First-principles data

| compound | space group | case | functional | remark | result |
|---|---|---|---|---|---|
| Mg2CdZnO4 | Cm | - | MACE-MPA-0+D3(BJ) (machine-learned potential) | - | ΔEf -2.08 eV atom⁻¹ |
| Zr3S2Se4 | P-3m1 | - | r2SCAN+rVV10 | - | mass density 4.889 g cm⁻³; average distance from each atom to its closest neighbor 2.650 Å; a-axis length 3.750 Å; cell length c 18.23 Å; average Zr-site bond length (6 nearest neighbors) 2.650 Å |
| Ba2SrAl2N4 | Pnn2 | - | r²SCAN | - | ΔEf -1.14 eV atom⁻¹ |
| MgAl2Te2Se2 | P1 | - | r2SCAN and r2SCAN+rVV10 | - | ε_inf 5.70; lattice contribution to the static dielectric constant 2.39; optical index n 2.39; birefringence 0.069; optical reflectivity at photon energies below Eg 0.168; αel 29.2 Å³ per formula unit |
| Y8RuAu2 | C2/m | 99Ru Mössbauer parameters | r²SCAN | - | chemical isomer shift of Ru relative to ruthenium metal 0.09 mm/s; Mössbauer quadrupole coupling of ruthenium -0.39 mm/s; EFG tensor eigenvalue Vzz for Ru -5.00 ×10²¹ V/m²; (Vxx − Vyy)/Vzz at the Ru site 0.25 |
| Rh5AuZn6 | Immm | - | r²SCAN | - | free-carrier plasma energy without interband screening 5.30 eV; smallest principal value of unscreened ħω_p 4.82 eV; lowest volume plasmon energy Ep 18.76 eV; plasmonic quality factor −ε1/ε2 at 633 nm 0.08; solar absorptance at zero transmittance 39 %; luminous transmittance of a 10 nm thick film 25 % |
| GaAlO3 | R32 | interstitial O, growth conditions giving the lowest defect formation energy | r2SCAN with HSE06 band edges | further charges may be stable | formation energy (charge +1, Fermi level at VBM) 3.03 eV; formation energy (charge 0, Fermi level at VBM) 4.48 eV; formation energy (charge -1, Fermi level at VBM) 8.80 eV; formation energy (charge -2, Fermi level at VBM) 12.23 eV |
| Co2FeAl | Fm-3m | niobium dissolved at low concentration | r²SCAN | it replaces Fe | solution enthalpy at the solid solubility limit 0.52 eV; misfit volume ΔV 8.0 Å³ per solute atom; impurity magnetic moment -0.3 μB |
| Zr4GaSb | P4/mcc | Hg at the Ga position, 1 out of 4 | AM05 | - | N(E) within ~0.4 eV of EF 0.755 states/eV per atom |
| MgNi4Zn3 | P4/mmm | - | r²SCAN | - | CIELAB lightness L* 80; CIELAB red-green coordinate a* 0.00; b* value 14; C* 14 |
| Ca3LaIr | C2/m | - | r²SCAN | - | ΔEf -0.34 eV atom⁻¹ |
| BaBiO(AsO4) | P-1 | - | r²SCAN | - | Ba 5p PDOS per atom integrated over occupied states 5.9; occupied Ba 5p band centre relative to the VBM -10.24 eV; Bi 6s PDOS per atom integrated over occupied states 1.7; occupied Bi 6s band centre relative to the VBM -7.81 eV; Bi 6p PDOS per atom integrated over occupied states 1.4; occupied Bi 6p band centre relative to the VBM -3.02 eV |
| CrPt6Au | P4/mmm | - | r²SCAN | - | single-crystal elastic constant C11 306 GPa; single-crystal elastic constant C12 208 GPa; single-crystal elastic constant C13 199 GPa; single-crystal elastic constant C33 302 GPa; single-crystal elastic constant C44 73.1 GPa; single-crystal elastic constant C66 86.7 GPa |
| Pb2NdAl3O8 | Pn-3m | - | r²SCAN | - | m*_DOS (electrons) 1.8 m0; effective density of states in the conduction band at 300 K 5.9e+19 per cm³; ΔE to next CB 0.00 eV; effective hole mass 2.9 m0; mdh* 6.5 m0; hole effective density of states (Nv) at 300 K 4.1e+20 per cm³ |
| ScSnO2F | P4mm | - | r²SCAN | - | single-crystal elastic constant C11 148 GPa; single-crystal elastic constant C12 67.3 GPa; single-crystal elastic constant C13 48.3 GPa; single-crystal elastic constant C33 38.6 GPa; single-crystal elastic constant C44 22.2 GPa; single-crystal elastic constant C66 93.1 GPa |
| PbGa2UCl8 | P2/m | - | HSE06 | - | calculated smallest direct gap 2.61 eV |
| Fm-3m HfC(100) on F-43m CuI(100), fit 2 | - | - | r2SCAN+rVV10 | - | closest atomic contact across the interface 1.93 Å; dipole potential step across the interface -0.826 eV |
| (0001) Ca2Mg4Zn surface | R-3m | d_slab = 14.8 Å | HSEsol | - | WF 3.82 eV |
| Nd2(HPO3)3·H2O | P21/c | - | r²SCAN | - | B/G ratio 1.94; longitudinal sound velocity vL 4.96 km s⁻¹; transverse sound velocity 2.74 km s⁻¹; vm 3.06 km s⁻¹; TD 399 K; minimum phonon thermal conductivity 1.1 W/(m K) |
| NaBiReTcO6 | R3 | - | r²SCAN | - | mass density 8.44 g cm⁻³; energy relative to the most stable decomposition products 136 meV/atom; cohesive energy of the solid 4.97 eV atom⁻¹ |
| Zr4NbNi4P4 | I4/m | - | r²SCAN | - | mean Zr Bader volume 13.5 Å³; mean Nb Bader volume 17.8 Å³; mean Ni Bader volume 11.8 Å³; mean P Bader volume 17.3 Å³ |
| Sc6Rh5Sn | Immm | - | r²SCAN | - | scandium 3d density of states at the Fermi energy per eV per scandium atom 0.26; rhodium 4d density of states at the Fermi energy per eV per rhodium atom 0.40; tin 5s density of states at the Fermi energy per eV per tin atom 0.074; tin 5p density of states at the Fermi energy per eV per tin atom 0.32 |
| AuGa | I4/mcm | - | r²SCAN | - | product of resistivity and electron mean free path along the least favourable axis 43.0 ×10⁻¹⁶ Ω m² |
| AgZn2GaO4 | I-42m | - | r²SCAN | - | single-crystal elastic constant C11 174 GPa; single-crystal elastic constant C12 137 GPa; single-crystal elastic constant C13 124 GPa; single-crystal elastic constant C33 137 GPa; single-crystal elastic constant C44 33.5 GPa; single-crystal elastic constant C66 53.0 GPa |
| VCu3 | Pm-3m | - | r²SCAN | - | mass density 7.962 g cm⁻³; average distance from each atom to its closest neighbor 2.612 Å; a-axis length 3.693 Å; average Cu-site bond length (12 nearest neighbors) 2.612 Å |
| cryolite-type sodium hexafluoronickelate(III) | - | O at the F position (site 2 of 3), 1 out of 24 | r²SCAN | - | total magnetization of the cell 5 μB; largest local magnetic moment (spin contribution) 1.053 μB |
| AcScIrO6 | P312 | - | r²SCAN | - | mean Sc Bader volume 8.3 Å³; mean Ac Bader volume 22.8 Å³; mean Ir Bader volume 10.6 Å³; mean O Bader volume 14.9 Å³ |
| amorphous In71W16Mg13 oxide | - | - | r2SCAN+rVV10 | a learned potential made the glass | harmonic vibrational heat capacity per unit mass at 500 K 0.426 J/(g K); harmonic vibrational heat capacity per unit mass at 600 K 0.439 J/(g K) |
| CaLa2Ni | Cmcm | - | r²SCAN | - | CIELAB lightness L* 80; CIELAB red-green coordinate a* -1; b* value 5; C* 6 |
| Mg2YPt2 | I4/mmm | - | MACE-MPA-0 (machine-learned potential) | - | wavenumber of the lowest-lying optical phonon at the Brillouin zone centre (negative if imaginary) 76.07 1/cm |
| Cs2LiTiSb2 | Ibam | - | r2SCAN+rVV10 | - | unsigned on-site spin magnetic moment (Ti, w/ SOC) 0.97 μB |
| MgCdSi2P4 | I-4 | for T = 300 K | r²SCAN | - | phonon thermal conductivity 13 W/(m K); lattice contribution to thermal conductivity in the isotopically pure limit 14 W/(m K); lattice thermal conductivity κL for 100 nm grains 5.1 W/(m K); lattice thermal diffusivity 8.1 mm²/s; volumetric heat capacity at constant volume 1.66 MJ/(m³ K); heat-capacity-weighted anharmonic phonon linewidth as a percentage of frequency 0.74 |